Calculated properties

Task: estimate the r2SCAN with HSE06 band edges result for Bi2TeO6 (P2_1/c).
Answer: n-type Fermi-level limit below the conduction band edge 2.13 eV

Task: estimate the r2SCAN with HSE06 band edges result for Na3As (P63/mmc).
Answer: n-type Fermi-level limit below the conduction band edge -0.93 eV